Computed values

Task: estimate the DFT-r2SCAN result for Y5Pt4AuSnSb4 (I-4).
Answer: magnetic moment 0.00 μB per atom

Task: estimate the PET-MAD-S 1.6 (machine-learned potential) result for La2AuZnSiGe (P-6m2) (1:1 superlattice).
Answer: ΔEf -0.88 eV/atom

Q: What does DFT-r2SCAN give for Mg3HfZr2N6 (C2/m)?
A: The specific heat at constant volume at 298 K is 0.439 J/g·K.

Q: What does r2SCAN+rVV10 give for C22H20CoN6O10 (P-1)?
A: The effective density of states at the valence band edge at 300 K is 6.1e+20 cm^-3, the VB1–VB2 splitting in the spin channel of the VBM is 0.00 eV and the separation of the valence-band edges of the two spin channels is 0.52 eV.

Task: estimate the DFT-r2SCAN result for Ti2Ga3 (P4/m).
Answer: elastic shear modulus 79 GPa and modulus of elasticity in tension 195 GPa

Task: estimate the Meep, on r2SCAN result for CrB-type SrSi (Cmcm).
Answer: WGP extinction ratio at λ = 365 nm 30.1 dB and TM transmittance of the wire grid at 365 nm 65 %

Q: What does r2SCAN+U give for Fe2O(CO3)2 (P321)?
A: The C11 is 36.1 GPa, the C12 is 10.6 GPa, the C13 is 6.9 GPa, the C33 is 7.3 GPa, the C44 is 3.4 GPa and the C14 is 2.1 GPa.

Q: What does DFT-HSE06 give for EuSrTi2O6 (I-42m) (under 4 GPa pressure)?
A: The largest local spin magnetic moment μ_spin is 6.615 Bohr magnetons.

Q: What does r2SCAN+rVV10 and r2SCAN give for defect chalcopyrite HgGa2Te4?
A: The largest longitudinal piezoelectric stress constant is 0.18 C/m2, the highest longitudinal piezoelectric charge constant d is 3.5 pC/N, the max. shear d coefficient is 6.4 pC/N, the absolute value of the hydrostatic piezoelectric charge coefficient is 0.0 pC/N, the maximum longitudinal piezoelectric voltage coefficient g33* is 28.6 mV m/N and the largest electromechanical coupling k_t² is 0.4 %.

Task: estimate the DFT-r2SCAN result for ScZrV2P2 (I4mm).
Answer: softest optical mode frequency at q = 0 (negative if unstable) 174.2 1/cm

Q: What does DFT-r2SCAN give for SrCa4O5 (C2/m)?
A: The C44 is 73.6 GPa, the C55 is 76.3 GPa, the C66 is 78.2 GPa, the C15 is -1.9 GPa, the C25 is -3.1 GPa and the C35 is 3.4 GPa.

Q: What does DFT-r2SCAN give for a vacancy–C defect pair (VN–CN) in Si2N2O (Cmc2_1) (remark: C_N–v_N can rearrange into a lower defect; v_N can rearrange into a lower defect)?
A: The binding energy for C_N^{•} + V_N^{•} ⇌ (C_N–V_N)^{••} (positive means attraction) is 0.21 eV and the binding energy for C_N′ + V_N′ ⇌ (C_N–V_N)′′ (positive means attraction) is -0.43 eV.

Task: estimate the DFT-r2SCAN result for TiNi3 (P6_3/mmc).
Answer: magnitude of the Ni quadrupole coupling constant 11.7 MHz and highest Ni NQR frequency 6.07 MHz

Q: What does DFT-r2SCAN give for UReB4 (Cmmm)?
A: The size of the spin moment per uranium atom with spin-orbit interaction included is 1.01 Bohr magnetons.

Task: estimate the r2SCAN+rVV10 shifted to the HSE06 gap result for O (P42/mnm).
Answer: direct absorption onset at α = 1 μm⁻¹ 4.50 eV, calculated onset energy in excess of the band gap Eg 0.05 eV, direct absorption onset at α = 10 μm⁻¹ 4.84 eV, direct contribution to the absorption coefficient at 589 nm 0.00 per μm and theoretical maximum power conversion efficiency of a 0.5 μm thick solar cell from direct absorption 0.0 %

Q: What does DFT-r2SCAN give for TbMoO4Br (P-1)?
A: The B/G ratio is 2.56, the compressional wave velocity is 4.00 km s⁻¹, the transverse wave speed cT is 2.03 km s⁻¹, the mean acoustic wave velocity is 2.27 km s⁻¹, the Debye temperature (ΘD) is 260 K and the theoretical minimum κL is 0.66 W m-1 K-1.

Q: What does DFT-PBEsol give for ZrPt7 (Fm-3m) (+1.5% uniaxial deformation along [111])?
A: The electronic DOS in a window of about ±0.2 eV centered on the Fermi energy is 0.998 states/eV per atom, the strain energy is 2.823 meV per atom and the tension-positive uniaxial stress is 3.954 GPa.

Task: estimate the DFT-r2SCAN result for Co2Ni (C2/m).
Answer: Co 3d partial density of states at the Fermi level per eV per Co atom 0.90 and Ni 3d partial density of states at the Fermi level per eV per Ni atom 0.71

Task: estimate the PET-MAD-S 1.6 (machine-learned potential) result for Sn2Hg2SeTe3 (C2/m).
Answer: ΔEf -0.21 eV/atom

Q: What does DFT-r2SCAN give for La3Ag4Sn2 (C2/m)?
A: The spectral reflectance R(λ) at 450 nm is 42 %, the spectral reflectance R(λ) at 550 nm is 52 %, the spectral reflectance R(λ) at 633 nm is 53 % and the spectral reflectance R(λ) at 650 nm is 53 %.

Task: estimate the r2SCAN+rVV10 result for Cs3Np3ZrS8 (R-3m).
Answer: magnetic moment 0.80 μB per atom

Task: estimate the DFT-r2SCAN result for α-UOF4.
Answer: mean phonon frequency ⟨ω⟩ for U atoms 146 1/cm, mean phonon frequency ⟨ω⟩ for O atoms 410 1/cm and mean phonon frequency ⟨ω⟩ for F atoms 266 1/cm

Q: What does DFT-r2SCAN give for Ti2V2Ir (I4/mmm)?
A: The magnetic moment is 0.00 μB per atom.

Task: estimate the r2SCAN+rVV10 shifted to the HSE06 gap result for C4H7N3O (P2_1/c).
Answer: refractive index n along [010] at λ = 589 nm 1.58, refractive index along the a axis at 589 nm 1.65 and index of refraction at 589 nm for light polarized perpendicular to the ab-plane 1.75